DFT results

Ag(C4H4N2)(NO2) (C2/c) by r2SCAN+rVV10 -> vibrational entropy at 50 K 34 J/(mol K), vibrational entropy at 100 K 85 J/(mol K), vibrational entropy at 200 K 162 J/(mol K), vibrational entropy at 298 K 220 J/(mol K), vibrational entropy at 600 K 360 J/(mol K), vibrational entropy at 1000 K 494 J/(mol K)
Nb4SiC2P (P-6m2) by PBEsol+DMFT -> Sommerfeld parameter γ 6.824 mJ/(mol K²)